## Sb₂S₃ in Fddd, #70
MACE-MPA-0 (machine-learned potential) results
unit cell volume (80 atoms): 2321 Å³

## rhombohedral PbZrO₃ in R3c, #161
r2SCAN results
unit cell volume (hexagonal axes): 437.1 Å³
number of formula units Z: 6

## NiAg₂Cu₂Al₅ in Cm, #8
r2SCAN+rVV10 results
unit cell volume: 295.8 Å³
number of atoms in the cell: 20

## Cs₂SiSe₃ in C2/m, #12
r2SCAN+rVV10 results
unit cell volume (Z = 4): 868.1 Å³

## CuAlGe₂P₄ in I4̄, #82
r2SCAN results
cell volume: 310.9 Å³
number of formula units Z: 2
volume per atom: 19.43 Å³

## Ba6Sr6Pb4S3O in Fmm2
SevenNet-0 (machine-learned potential) results
cell volume: 2910 Å³
number of formula units Z: 4
volume per atom: 36.37 Å³

## Sb in C2/m
r2SCAN+D3(BJ) results
unit cell volume (4 atoms): 122.9 Å³
volume per atom: 30.71 Å³

## LaPdCuGa in R3m, #160
r2SCAN results
volume of the unit cell (hexagonal axes): 243.1 Å³
number of atoms in the cell: 12